Calculated properties

- Ac₅Zr₂O₁₂ [C2/m, No. 12]: DFT (r2SCAN) mean atomic volume 17.4 A^3/atom
- Ni₃Rh₄Ir₂ [C2/m, No. 12]: DFT (r2SCAN) mean atomic volume 12.9 A^3/atom